First-principles data

[r²SCAN+rVV10] C16H12Cl2N2S3 (space group C2/c, No. 15): electron density-of-states effective mass = 3.3 mₑ, effective density of states in the conduction band at 300 K = 1.5e+20 per cm³, energy separation to the next conduction band = 0.00 eV, valence-band hole effective mass = 3.1 mₑ, effective hole mass for density of states calculations = 6.6 mₑ, valence-band effective DOS at 300 K = 4.3e+20 per cm³